Computed values

Compound  Space group  Case  Method  Remark  Result  expt.
MnGa2Al6  #189  -  PBEsol  -  wavenumber of the lowest-lying optical phonon at the Brillouin zone centre (negative if imaginary) 87.40 cm-1  -
NaTaCl6 bilayer  -  -  r²SCAN+rVV10  this method failed a lab check: normal stiffness  normal stiffness 31.4 GPa/nm  -
CoPd9Pt2  P4/mmm  -  r²SCAN + SOC  -  Co orbital moment for magnetization along the c axis 0.082 μ_B; Co orbital moment for magnetization along the a axis 0.080 μ_B  -
Ni3Ti-type TiPd3  -  -  r2SCAN  -  titanium 3d density of states at the Fermi energy per eV per titanium atom 0.56; palladium 4d density of states at the Fermi energy per eV per palladium atom 0.12  -
K2ZrGe2O6  #12  -  r2SCAN  -  nearest-neighbour bond length d(Ge–O) 1.76 angstrom; nearest-neighbour bond length d(Zr–O) 2.08 angstrom; nearest-neighbour bond length d(K–O) 2.78 angstrom  -
PdPt5  P4/mmm  -  r2SCAN  -  optical reflectivity R at 450 nm 72 %; optical reflectivity R at 550 nm 77 %; optical reflectivity R at 633 nm 79 %; optical reflectivity R at 650 nm 79 %  -
Y2RhPd3Ga4  #115  -  r2SCAN  -  volume-normalised absorption cross-section of a small spherical particle in water over 400–700 nm 27 μm²/μm³; volume-normalised absorption cross-section of a small spherical particle in water over 700–1350 nm 5.0 μm²/μm³  -
Zr4SeS  #187  -  PBEsol  -  wavenumber of the lowest-lying optical phonon at the Brillouin zone centre (negative if imaginary) 77.96 cm-1; 300 K lattice-scattering resistivity in the basal plane 77.16 μΩ cm; ρc (phonon-limited, 300 K) 107.3 μΩ cm; e-ph coupling constant 0.424; electron MFP at 300 K 3.548 nm  -
Zn2TiO4  C2  -  HSE06  -  calculated direct gap Eg^dir 4.09 eV; calculated energy gap including spin-orbit interaction 3.95 eV  Zn2TiO4 (cubic inverse spinel, Fd-3m): optical gap 3.44 eV (direct Tauc plot, phase assigned within multiphase powder, diffuse reflectance Tauc plot)
RbMgInTe2  #67  lattice parameters set to RbMgAuTe2 values  HSE06  -  average DOS within approximately ±0.2 eV of the Fermi level 0.265 states/eV per atom  -
Fe3NiRh4  #47  -  r2SCAN  -  magnetization M 1.89 μB per atom  -
Fr2Cs3RbH6  #8  -  HISS  -  calculated minimum direct band gap 3.460 eV  -